Calculated properties

Formula & Space group & Case & Method & Remark & Result \\
\hline
ThNF & R$\bar{3}$m & yttrium on the thorium site & HSE06 hybrid DFT & - & trap level E$_{t}$ − E$_{v}$ (0/-) 0.04 eV; trap depth E$_{c}$ − E$_{t}$ (0/-) 3.24 eV \\
WPt$_{6}$In & P4/mmm & - & r2SCAN meta-GGA & - & μ_0M_s 0.062 T; degree of spin polarisation at the Fermi energy 26 % \\
VW$_{2}$S$_{4}$ & C2/m & - & MACE-MPA-0 (machine-learned potential) & - & incompressibility 106 GPa \\
SrAu$_{2}$Bi$_{3}$ & C2/m & - & r2SCAN+rVV10 & - & strontium electric field gradient (V$_{zz}$) 4.22 ×10²¹ V/m²; quadrupole asymmetry parameter for strontium 0.50; Sr quadrupolar coupling magnitude 31.1 MHz; highest Sr NQR frequency 5.07 MHz \\
ordered CdSe$_{0.5}$S$_{0.5}$ & P3m1 & superlattice with 4/4 periodicity & DFT-LDA & - & calculated bandgap 0.39 eV \\
La$_{2}$RuAgIn & P2$_{1}$/m & - & r2SCAN meta-GGA & - & electron occupation of the 4d subshell per silver atom 9.7; occupied Ag 4d band center relative to the Fermi level -5.08 eV; electron occupation of the 5s subshell per indium atom 1.2; occupied In 5s band center relative to the Fermi level -5.62 eV; electron occupation of the 5p subshell per indium atom 2.1; occupied In 5p band center relative to the Fermi level -2.42 eV \\
Al$_{8}$Fe$_{4}$Nd & I4/mmm & - & r2SCAN meta-GGA & - & E$_{form}$ -0.35 eV/atom \\
AgAu$_{5}$Ga$_{2}$ & Immm & - & r2SCAN meta-GGA & - & ratio of absorption cross-section to particle volume for a small sphere suspended in water at wavelengths of 400 to 700 nm 21 μm²/μm³; ratio of absorption cross-section to particle volume for a small sphere suspended in water at wavelengths of 700 to 1350 nm 2.8 μm²/μm³ \\
Hf3Ru4Zn & R-3m & +3% biaxial strain in the (0001) plane & OFR2 & - & density of states N(E) averaged over approximately E$_{F}$ ± 0.2 eV 0.474 states/eV per atom \\
α-quartz SiO2 & P3221 & Al on Si's site next to C on Si's site & HSE06 hybrid DFT & - & binding energy E$_{b}$ (isolated defects minus complex) for Al$_{\mathrm{Si}}^{0}$ + C$_{\mathrm{Si}}^{+}$ -> (Al$_{\mathrm{Si}}$-C$_{\mathrm{Si}}$)$^{+}$ 0.80 eV; binding energy E$_{b}$ (isolated defects minus complex) for Al$_{\mathrm{Si}}^{0}$ + C$_{\mathrm{Si}}^{0}$ -> (Al$_{\mathrm{Si}}$-C$_{\mathrm{Si}}$)$^{0}$ 1.14 eV; binding energy E$_{b}$ (isolated defects minus complex) for Al$_{\mathrm{Si}}^{-}$ + C$_{\mathrm{Si}}^{0}$ -> (Al$_{\mathrm{Si}}$-C$_{\mathrm{Si}}$)$^{-}$ 0.43 eV \\
ScHf2NiCu2Al3 & Amm2 & - & r2SCAN meta-GGA & - & bulk resistivity times mean free path along the axis where the product is largest 23.5 ×10⁻¹⁶ Ω m² \\
NbSn2 on Ge(111) & - & - & r2SCAN with HSE06 band edges & this method failed its lab check & n-SBH 0.61 eV; p-SBH 0.04 eV \\
Ac$_{2}$SeSBr$_{2}$ & P$\bar{4}$m2 & (001)-plane biaxial strain: +0.5% & r2SCAN+D3(BJ) & - & minimum optical phonon frequency ω$_{min}$ at the Γ point (imaginary modes negative) 56.19 cm⁻¹; orientationally averaged electronic relative permittivity ε$_{r}$,∞ 4.622; static refractive index n(0) averaged over directions 2.150; birefringence n$_{∥}$ − n$_{⊥}$ relative to the optic axis -0.102 \\
a-As$_{24}$Ga$_{8}$Se$_{68}$ & - & - & r2SCAN+rVV10 & a learned potential made the glass & mass density 4.449 g/cm^3; modulus of elasticity in tension 16.100 GPa; mean coordination number (MCN) 2.457; mean bond length 2.413 angstrom; formation energy per atom -0.118 eV/atom \\
cubic InCu$_4$Tb & F$\bar{4}$3m & mobile electrons & r2SCAN + SOC & The undoped crystal's own electrons and holes change the coefficient by 10 μV/K or more up to 10²⁰ per cm³ at 300 K, up to 10²⁰ at 600 K and up to 10²⁰ at 900 K, and the second set's often at heavier doping and lower temperature too. Those values, of which some even have their sign reversed, hang on the overlap, and on giving electrons and holes the same relaxation time. r2SCAN can close a real gap. In the DFT code and without spin-orbit coupling, HSE06 gives these bands no gap & 300 K Seebeck coefficient when doped to 1e+18 carriers per cubic centimeter 11 μV/K; 300 K Seebeck coefficient when doped to 1e+19 carriers per cubic centimeter 7 μV/K; 300 K Seebeck coefficient when doped to 1e+20 carriers per cubic centimeter -28 μV/K; 300 K Seebeck coefficient when doped to 1e+21 carriers per cubic centimeter -31 μV/K \\
SrHfO3 & Cmcm & - & r2SCAN meta-GGA & has imaginary modes & high-frequency relative permittivity 4.08; refractive index (RI) 2.02; optical anisotropy Δn 0.017; electronic zero-frequency reflectivity R(0) 0.114; high-frequency polarizability α$_{∞}$ 8.27 Å³ per formula unit; maximum polar LO phonon wavenumber 722 cm⁻¹ \\